Crystal, Space group, Method, Result
W2TaAl3, Cmmm, optB88-vdW, unit cell volume 190.4 Å³; number of formula units Z 2
Y6RhZn, I4/mmm, DFT (r2SCAN), unit cell volume 440.6 Å³; number of atoms in the cell 16
Fe2SeO6, "P321, no. 150", PBE+U, unit cell volume 281.1 Å³; number of formula units Z 3
SrZrSi2, "Amm2, no. 38", PET-OMat-S (machine-learned potential), unit cell volume 184.4 Å³; number of formula units Z 2
CdBi2S4, "C2/m, no. 12", hybrid DFT (HSE06), unit cell volume 714.1 Å³; number of formula units Z 4; volume per atom 25.50 Å³
HfAgCu, "P4/mmm, no. 123", hybrid DFT (HSE06), unit cell volume 101.6 Å³; number of atoms in the cell 6
YTaO4, Cmmm, SevenNet-l3i5 (machine-learned potential), unit cell volume 163.9 Å³; number of atoms in the cell 12
potassium hexafluorophosphate, "R-3, no. 148", DFT (r2SCAN), unit cell volume (hexagonal axes) 310.3 Å³; number of formula units Z 3